With DFT (r2SCAN), we obtain for rhombohedral Li5NaSn4 (R3m) a modulus of elasticity in shear of 8.9 GPa, an elastic modulus (E) of 24.3 GPa, a Poisson's ratio of 0.36, a D_calc of 3.97 g/cc, a bulk modulus of 28.0 GPa and a universal elastic anisotropy index of 12.
With r²SCAN+U shifted to the HSE06 gap, we obtain for rhombohedral HfNi2O6Sn (R3) a zero-frequency electronic refractive index of 2.03, an ε_inf of 4.11, a refractive index n (λ = 589 nm) of 2.07, a long-wavelength birefringence of 0.025, an optical birefringence at 589 nm of 0.027 and a reciprocal dispersive power of 36.
Calculations on rhombohedral CrO12P3SnSr (R-3) with r²SCAN+U yield an elastic constant C15 of 2.1 GPa.
Calculations on rhombohedral Au3S3Sb (R3c) with DFT (r2SCAN) (remark: without LO-TO splitting) yield a maximum zone-center phonon frequency (no LO-TO splitting) of 358 cm⁻¹.
With HSEsol, we obtain for monoclinic S2Sn2Te (C2/m) a calculated Eg of 0.00 eV.
With r²SCAN+rVV10, we obtain for tetragonal Cl8EuSr3 (I4/mmm) a vibrational contribution to the free energy at 50 K of 25 meV/atom, a vibrational contribution to the free energy at 100 K of 20 meV/atom, a vibrational contribution to the free energy at 200 K of -3 meV/atom, a vibrational contribution to the free energy at 298 K of -37 meV/atom, a vibrational contribution to the free energy at 600 K of -185 meV/atom and a vibrational contribution to the free energy at 1000 K of -441 meV/atom.
With DFT (r2SCAN), we obtain for LiCaN (Pnma) (at 300 K) a lattice thermal conductivity along the a axis within a single 100 nm grain of 5.7 W/m-K, an intragranular κ_lat along the b axis (grain size 100 nm) of 9.2 W/m-K and a lattice thermal conductivity along the c axis within a single 100 nm grain of 4.9 W/m-K.
With DFT (r2SCAN), we obtain for the (310) surface plane of tetragonal CNZr4 (I41md) (top layer CN, then 2 Zr and, on the other side, top layer 2 Zr, then 2 Zr and CN) a γ_avg of 1.99 J m-2 and a mean direction-averaged surface stress (tensile positive) of 2.6 N/m.
With r²SCAN+rVV10, we obtain for hexagonal Ba5Bi3 (P63/mcm) a mass-specific heat capacity at room temperature of 0.155 J/(g K).
Calculations on Sc5SiTe5 (C2/m) with r²SCAN+rVV10 yield a mean Bader basin volume V_Bader of Sc of 11.9 Å^3, a mean Bader basin volume V_Bader of Si of 33.1 Å^3 and a mean Bader basin volume V_Bader of Te of 39.0 Å^3.
Calculations on LaPd2GeSi (I4mm) with DFT (r2SCAN) yield an unscreened Drude plasma energy of 5.13 eV, a minimum principal-axis bare plasma energy ħω_p,min of 4.46 eV, a lowest plasmon energy ħω_pl of 14.19 eV, a Q_LSP (−ε′/ε″) at 633 nm of 0.24, a solar-weighted absorptance of an optically thick sample of 43 % and a VLT (10 nm film) of 43 %.
With r²SCAN+U, we obtain for monoclinic BiLi3MnO6 (C2) an E_f of -1.78 eV atom⁻¹.
Calculations on the (10-1) surface plane of monoclinic C2TaZr2 (C2/c) (top layer C2TaZr2, then C2TaZr2) with DFT (r2SCAN) yield a WF of 3.51 eV.
Calculations on tetragonal CuGa5Mg4 (I4) with DFT (r2SCAN) yield a shortest Cu–Ga bond length of 2.37 angstrom and a shortest Mg–Cu bond length of 2.73 angstrom.
With r²SCAN+rVV10, we obtain for a trigonal TiS2 (0001)/tetragonal MgF2 (110) junction an interface separation energy of 0.25 J m-2, a shortest interfacial contact distance of 2.98 angstrom and an interface dipole Δ of -0.05 eV.
Calculations on a neutral C vacancy defect in trigonal V2C (divanadium carbide) (P-3m1) (in the carbon-rich limit) with DFT (r2SCAN) yield an energy of formation with atoms fixed at their unrelaxed positions of 3.09 eV and a net magnetic moment change Δμ of 0.0 μ_B.